First-principles data

r²SCAN gives La7CoAu2 in C2/c, No. 15 a unit cell volume of 1165 Å³ and a number of formula units Z of 4.
PBEsol predicts that VN in P-62m, No. 189 has a unit cell volume (6 atoms) of 54.31 Å³.